Formula & Space group & System & Functional & Result \\
\hline
BaCu9Si4 & I4/mcm & - & DFT (r2SCAN) & Ba 5p PDOS per atom integrated over occupied states 6.0; normalized first moment of the occupied Ba 5p projected density of states about EF -13.03 eV; Cu 3d PDOS per atom integrated over occupied states 9.7; normalized first moment of the occupied Cu 3d projected density of states about EF -3.60 eV; Si 3p PDOS per atom integrated over occupied states 3.5; normalized first moment of the occupied Si 3p projected density of states about EF -3.98 eV \\
Ga4Te3 & Pnnm & - & hybrid DFT (HSE06) & calculated band-gap energy 0.60 eV \\
SnN2F4 & P-1 & - & r2SCAN+rVV10 & elastic stiffness constant C44 1.9 GPa; elastic stiffness constant C55 4.2 GPa; elastic stiffness constant C66 19.3 GPa; elastic stiffness constant C14 0.2 GPa; elastic stiffness constant C15 -0.4 GPa; elastic stiffness constant C16 -0.5 GPa \\
Ni4AuAl5 & P4/mmm & - & DFT (r2SCAN) & calculated band-gap energy 0.00 eV \\
4H-SiC & - & point defect Ta_i & DD-RSH-CAM & trap level Et − Ev (+5/+4) 0.10 eV; trap depth Ec − Et (+5/+4) 3.26 eV; trap level Et − Ev (+4/+3) 0.40 eV; trap depth Ec − Et (+4/+3) 2.95 eV; trap level Et − Ev (+3/+2) 1.23 eV; trap depth Ec − Et (+3/+2) 2.12 eV \\
In2Si2O7 & C2/m & -2.4% uniaxial strain along [010], other dimensions held & DFT (r2SCAN) & wavenumber of the lowest-lying optical phonon at the Brillouin zone centre (negative if imaginary) 109.8 cm⁻¹; one-third of the trace of the high-frequency dielectric tensor 3.208; n∞ (orientational average) 1.791 \\
Cs4LiI5 & R-3m & - & DFT-PBEsol & directional harmonic mean hole mass ⟨1/mh*⟩⁻¹ 5.730 mₑ \\
Ba2SnS4 & Pna21 & - & r2SCAN+rVV10 shifted to the HSE06 gap & zero-frequency electronic refractive index 2.21; high-frequency dielectric constant 4.88; refractive index n (λ = 589 nm) 2.31; optical birefringence (λ → ∞) 0.020; birefringence at 589 nm 0.020; Abbe number 16 \\